r2SCAN+SOC run on CrNbF6 in P4/mmm, no spin finished: density of states within about 0.2 eV of the Fermi level = 1.257 states/eV per atom, energy relative to the ferromagnetic start = 2903 meV per Cr atom
vdW-DF3-opt2 run on Y2CuZnAs2O2 in P-4m2, +0.8% biaxial strain in the (110) plane finished: density of states within about 0.2 eV of the Fermi level = 0.187 states/eV per atom
WC run on Nb2CrRu in Fm-3m finished: density of states within about 0.2 eV of the Fermi level = 0.504 states/eV per atom
rev-vdW-DF2 run on LaPdAl in P-6m2 finished: density of states within about 0.2 eV of the Fermi level = 0.862 states/eV per atom, mean Fermi velocity = 4.207 10⁵ m/s